Calculated properties

When a CoCr gate on ZrO2 is calculated with r²SCAN with HSE06 band edges (remark: a learned potential made the glass; doubtful), the p-type Schottky barrier is 3.711 eV. When Si(001) covered by epitaxial ZrO2, with 2 added O atoms is calculated with r²SCAN with HSE06 band edges (remark: this method failed its lab check), the hole injection barrier is 3.67 eV and the E_c(ZrO2) − E_v(Si) is 1.36 eV. We ran r²SCAN with HSE06 band edges on a Ba3Ga gate on HfO2 (remark: a learned potential made the glass; doubtful) and found that its p-type Schottky barrier is 4.609 eV. When GaN covered by Al2Zn2O5 is calculated with r²SCAN with hybrid band edges (remark: a learned potential made the glass), the hole injection barrier is 1.17 eV. We ran r²SCAN with HSE06 band edges on a Ru3La gate on Al2O3 (remark: a learned potential made the glass; doubtful) and found that its p-type Schottky barrier is 4.841 eV.